First-principles data

Task: estimate the PET-OMat-S (machine-learned potential) result for SrPtSi3 in I4mm.
Answer: softest optical mode frequency at q = 0 (negative if unstable) 117.3 cm^-1